At the PBEsol, Reuss's bound at 300 K level, cubic ruthenium phosphide RuP3 (space group Im-3) shows a bulk modulus in the Reuss approximation at 300 K calculated with the PBEsol functional of 162.8 GPa.
At the GFN1-xTB (tight binding) level, monoclinic ordered Hf0.25Ti0.75O2 (space group C2/m) (applied [001]–[010] shear of +2.4%) (remark: doubtful) shows an electron effective mass m* of 1.31 m0.
At the DFT-PBEsol level, the (11-20) face of rhombohedral NbSiC2 (space group R3m) (film 6.4 angstroms in thickness) (remark: doubtful: the gap is so narrow that the bands may be crossed or inverted) shows a theoretical minimum direct band gap of 0.268 eV.
At the vdW-DF-cx level, Sr2CaZr2O7 (space group I4mm) (on the lattice of Sr2CaTi2O7) shows a harmonic average of the effective mass of holes over crystal directions of 1.276 m0.